trigonal Al2VTi3N2 (No. 156)
functional: OFR2
unit cell volume: 100.4 Å³
number of atoms in the cell: 8

hexagonal Al2Mn (No. 191)
functional: PET-OMat-S (machine-learned potential)
remark: not the ground state
unit cell volume (3 atoms): 41.91 Å³

HfPdSi (P-62m)
functional: PET-OMat-S (machine-learned potential)
unit cell volume: 147.3 Å³
number of atoms in the cell: 9

rhombohedral ScLi2RbBr6 (No. 148)
functional: r2SCAN+rVV10
unit cell volume (hexagonal axes): 945.9 Å³
number of formula units Z: 3

orthorhombic TiGeO4 (No. 18)
functional: r2SCAN meta-GGA
unit cell volume (Z = 2): 116.1 Å³

hexagonal Ni2ScCaAs2 (No. 194)
functional: r2SCAN meta-GGA
unit cell volume: 205.3 Å³
number of formula units Z: 2

C54 TiSi2 (Fddd)
functional: r2SCAN meta-GGA
unit cell volume: 335.3 Å³
number of formula units Z: 8

Cu4S (P-421c)
functional: DFT (PBEsol)
unit cell volume (10 atoms): 130.0 Å³